First-principles data

Within DFT (r2SCAN), NiPt₃Ge in Pnma is found to have an average volume per atom of 14.5 Å3/atom.
Within DFT (r2SCAN), CsLi₄BaSrLaAl₁₂N₁₆ in I4̄ is found to have an average volume per atom of 12.0 Å3/atom.